DFT results

At the GAM level, Y2Cu3Al2 in C2/m shows a unit cell volume of 259.6 Å³, a number of atoms in the cell of 14 and a volume per atom of 18.55 Å³.
At the PET-OMat-S (machine-learned potential) level, Hf$_{2}$WPd in P4/mmm shows a unit-cell volume (4 atoms) of 73.45 Å³.